Calculated properties

r2SCAN run on B3Mn4N in P-6m2, hexagonal finished: bulk modulus B_0 = 238 GPa
r2SCAN run on Ta2TiW3 in P4/mmm, tetragonal finished: bulk modulus B_0 = 235 GPa